lithium chromium oxide [P3̄m1, trigonal]; r²SCAN+U; unit-cell volume (Z = 1) 35.60 Å³
Mn₂Pt₆Ni [Fmmm, orthorhombic]; GGA-PBEsol (remark: not the ground state); unit-cell volume (36 atoms) 504.1 Å³